DFT results

Rb<sub>2</sub>PaPuO<sub>6</sub> (P4/mmm) by DFT-r2SCAN → cohesion energy 5.86 eV per atom, ρ<sub>calc</sub> 7.55 g cm⁻³, formation energy per atom including spin-orbit coupling -3.102 eV per atom
KCuC<sub>2</sub> (P4/mmm) by AFQMC → cohesion energy 4.672 eV per atom
Sr<sub>8</sub>PdZn<sub>2</sub> (C2/m) by r2SCAN+rVV10 → cohesion energy 2.24 eV per atom, ρ<sub>calc</sub> 3.21 g cm⁻³
VCrAl (C2/m) by DFT-r2SCAN → cohesion energy 4.11 eV per atom, ρ<sub>calc</sub> 5.09 g cm⁻³
RbCePo2 (P63/mmc) by r2SCAN+rVV10 → cohesion energy 3.92 eV per atom, ρ<sub>calc</sub> 6.36 g cm⁻³, formation energy per atom including spin-orbit coupling -1.306 eV per atom